Calculated properties

Formula  Space group  Functional  Result
Ti₂AlC MAX phase  P6₃/mmc  MS2  elastic constant C33 296 GPa; elastic constant C44 122 GPa; elastic constant C66 132 GPa
YHfNi  P4/nmm  r2SCAN meta-GGA  formation energy -0.33 eV/atom
Mg₃MnN₄  Pmn2₁  r2SCAN meta-GGA  volume 11.9 Å³/atom
LaS2  Pnma  r2SCAN meta-GGA  highest phonon frequency 447 cm-1; highest longitudinal phonon frequency at gamma 447 cm-1; mean phonon frequency 187 cm-1; Debye temperature of the mean phonon frequency 360 K; widest phonon gap 134 cm-1; zero point energy 34.9 meV/atom